Simulation summary

r2SCAN run on BaCuSn3 (I4mm, tetragonal) finished: mean Bader basin volume (Ba) = 27.6 Å³, mean Bader basin volume (Cu) = 18.6 Å³, mean Bader basin volume (Sn) = 29.5 Å³
r2SCAN run on RhGe4 (P3121) finished: mean Bader basin volume (Rh) = 17.6 Å³, mean Bader basin volume (Ge) = 17.4 Å³
r²SCAN+U run on Rb2NaWF6 (Fm-3m, cubic) finished: mean Bader basin volume (Rb) = 24.4 Å³, mean Bader basin volume (Na) = 7.6 Å³, mean Bader basin volume (W) = 13.3 Å³, mean Bader basin volume (F) = 15.2 Å³
r2SCAN run on La2Co2Sn (C2/c, monoclinic) finished: mean Bader basin volume (La) = 23.4 Å³, mean Bader basin volume (Co) = 19.3 Å³, mean Bader basin volume (Sn) = 29.7 Å³